We ran DFT-HSE06 on the B_i defect in non-crystalline O-Hf-Si (16.7 at.% Hf and 16.7 at.% Si, balance O) (remark: this method failed its lab check; a learned potential made the glass) and found that its std. dev. of the +3/+2 charge transition level (above VBM, over sites) is 0.34 eV, its std. dev. of the +2/+1 charge transition level (above VBM, over sites) is 0.61 eV and its std. dev. of the +3/+1 charge transition level (above VBM, over sites) is 0.31 eV.
When the Pb_Hf defect in non-crystalline O-Hf (33.3 at.% Hf, balance O) is calculated with DFT-HSE06 (remark: this method failed its lab check; a learned potential made the glass), the std. dev. of the +1/0 charge transition level (above VBM, over sites) is 0.16 eV, the std. dev. of the 0/-1 charge transition level (above VBM, over sites) is 0.24 eV, the std. dev. of the -1/-2 charge transition level (above VBM, over sites) is 0.31 eV and the std. dev. of the 0/-2 charge transition level (above VBM, over sites) is 0.23 eV.
When the Cu_i defect in non-crystalline O-Si-N (36.4 at.% Si and 18.2 at.% N, balance O) is calculated with DFT-HSE06 (remark: this method failed its lab check in oxides; a learned potential made the glass; HSE06 spreads holes too much in silica; often metastable), the std. dev. of the +2/+1 charge transition level (above VBM, over sites) is 0.26 eV.
We ran DFT-HSE06 on the Ti_Ga defect in non-crystalline O-Ga (40 at.% Ga, balance O) (remark: this method failed its lab check; a learned potential made the glass; often metastable) and found that its std. dev. of the +1/0 charge transition level (above VBM, over sites) is 0.17 eV.
We ran DFT-HSE06 on Ti on Al's site in amorphous LaAlO3 (remark: this method failed its lab check; a learned potential made the glass) and found that its std. dev. of the +1/0 charge transition level (above VBM, over sites) is 0.26 eV and its std. dev. of the 0/-1 charge transition level (above VBM, over sites) is 0.25 eV.
When the Cr_La defect in non-crystalline O-La (40 at.% La, balance O) is calculated with DFT-HSE06 (remark: this method failed its lab check; a learned potential made the glass), the std. dev. of the +3/+2 charge transition level (above VBM, over sites) is 0.15 eV, the std. dev. of the +2/+1 charge transition level (above VBM, over sites) is 0.09 eV, the std. dev. of the +1/0 charge transition level (above VBM, over sites) is 0.16 eV and the std. dev. of the 0/-1 charge transition level (above VBM, over sites) is 0.36 eV.
When the Si_Ge defect in non-crystalline O-Ge (33.3 at.% Ge, balance O) is calculated with DFT-HSE06 (remark: this method failed its lab check; a learned potential made the glass; the carrier often lies away from the defect; often metastable), the std. dev. of the 0/-2 charge transition level (above VBM, over sites) is 0.33 eV.